Simulation summary

| Crystal | Space group | Method | Unit cell volume [Å³] | Number of atoms in the cell |
|---|---|---|---|---|
| HfZrB4 | Pmmm | DFT-r2SCAN | 60.48 | 6 |